Crystal & Symmetry & Method & Result \\
\hline
Au$_3$In$_4$La & No. 123 & r2SCAN & plasma frequency 5.39 eV; r.m.s. Fermi speed 7.88 ×10⁵ m/s; bulk resistivity × electron mean free path 14.1 ×10⁻¹⁶ Ω m²; smallest principal plasma frequency 3.69 eV; Drude plasma energy (maximum over directions) 6.06 eV; product of resistivity and electron mean free path along the most favourable axis 11.2 ×10⁻¹⁶ Ω m² \\
Pd8Zn2In & C2/m & r2SCAN & plasma frequency 4.43 eV; r.m.s. Fermi speed 6.02 ×10⁵ m/s; bulk resistivity × electron mean free path 16.6 ×10⁻¹⁶ Ω m²; smallest principal plasma frequency 3.55 eV; Drude plasma energy (maximum over directions) 5.02 eV; product of resistivity and electron mean free path along the most favourable axis 13.7 ×10⁻¹⁶ Ω m² \\
Ga$_2$RhRu & No. 225 & r2SCAN & plasma frequency 6.31 eV; r.m.s. Fermi speed 9.10 ×10⁵ m/s; bulk resistivity × electron mean free path 11.3 ×10⁻¹⁶ Ω m² \\
TaNb6Sn & Pm-3 & r2SCAN & plasma frequency 2.72 eV; r.m.s. Fermi speed 2.44 ×10⁵ m/s; bulk resistivity × electron mean free path 17.5 ×10⁻¹⁶ Ω m² \\
Ga$_6$Hf$_2$Mn & No. 12 & r2SCAN & plasma frequency 3.48 eV; r.m.s. Fermi speed 4.77 ×10⁵ m/s; bulk resistivity × electron mean free path 20.8 ×10⁻¹⁶ Ω m²; smallest principal plasma frequency 3.15 eV; Drude plasma energy (maximum over directions) 3.84 eV; product of resistivity and electron mean free path along the most favourable axis 18.0 ×10⁻¹⁶ Ω m² \\
InMg$_2$Sr$_3$ & No. 164 & r2SCAN & plasma frequency 3.19 eV; r.m.s. Fermi speed 4.60 ×10⁵ m/s; bulk resistivity × electron mean free path 25.0 ×10⁻¹⁶ Ω m²; smallest principal plasma frequency 3.17 eV; Drude plasma energy (maximum over directions) 3.22 eV; product of resistivity and electron mean free path along the most favourable axis 24.6 ×10⁻¹⁶ Ω m² \\
AgIrO$_4$ & No. 2 & r2SCAN & plasma frequency 0.75 eV; r.m.s. Fermi speed 1.10 ×10⁵ m/s; bulk resistivity × electron mean free path 103 ×10⁻¹⁶ Ω m²; smallest principal plasma frequency 0.61 eV; Drude plasma energy (maximum over directions) 0.90 eV; product of resistivity and electron mean free path along the most favourable axis 74.9 ×10⁻¹⁶ Ω m² \\
AuMg$_4$Zn & No. 97 & r2SCAN & plasma frequency 6.70 eV; r.m.s. Fermi speed 10.7 ×10⁵ m/s; bulk resistivity × electron mean free path 12.3 ×10⁻¹⁶ Ω m²; smallest principal plasma frequency 6.70 eV; Drude plasma energy (maximum over directions) 6.71 eV; product of resistivity and electron mean free path along the most favourable axis 12.2 ×10⁻¹⁶ Ω m² \\
Ga$_3$RhTa$_2$ & No. 194 & r2SCAN & plasma frequency 3.15 eV; r.m.s. Fermi speed 3.36 ×10⁵ m/s; bulk resistivity × electron mean free path 18.1 ×10⁻¹⁶ Ω m²; smallest principal plasma frequency 2.84 eV; Drude plasma energy (maximum over directions) 3.70 eV; product of resistivity and electron mean free path along the most favourable axis 12.9 ×10⁻¹⁶ Ω m² \\
S$_3$TiY & No. 62 & r2SCAN & plasma frequency 1.04 eV; r.m.s. Fermi speed 2.44 ×10⁵ m/s; bulk resistivity × electron mean free path 114 ×10⁻¹⁶ Ω m²; smallest principal plasma frequency 0.76 eV; Drude plasma energy (maximum over directions) 1.17 eV; product of resistivity and electron mean free path along the most favourable axis 93.0 ×10⁻¹⁶ Ω m² \\
Au$_3$PdZn & No. 2 & r2SCAN & plasma frequency 6.91 eV; r.m.s. Fermi speed 9.88 ×10⁵ m/s; bulk resistivity × electron mean free path 10.6 ×10⁻¹⁶ Ω m²; smallest principal plasma frequency 6.51 eV; Drude plasma energy (maximum over directions) 7.22 eV; product of resistivity and electron mean free path along the most favourable axis 9.67 ×10⁻¹⁶ Ω m² \\
FeH$_5$Zr$_2$ & No. 130 & r2SCAN & plasma frequency 2.35 eV; r.m.s. Fermi speed 3.01 ×10⁵ m/s; bulk resistivity × electron mean free path 28.4 ×10⁻¹⁶ Ω m²; smallest principal plasma frequency 2.28 eV; Drude plasma energy (maximum over directions) 2.38 eV; product of resistivity and electron mean free path along the most favourable axis 28.0 ×10⁻¹⁶ Ω m² \\